DFT results

When LaGeBi (space group Cmcm) is calculated with GGA-PBEsol, the ρ_ph(300 K) along the highest-conductivity axis, with SOC is 20.46 uOhm cm, the resistivity anisotropy ρ_max/ρ_min with SOC is 5.06, the Ziman electron-phonon resistivity at 77 K with SOC is 5.78 uOhm cm, the temperature coefficient of resistivity (TCR) due to electron-phonon scattering at room temperature, including spin-orbit interaction is 0.346 % per K, the τ_Drude (300 K, SOC) is 12.5 fs and the Drude plasma frequency ω_p from PBEsol with SOC is 3.67 eV.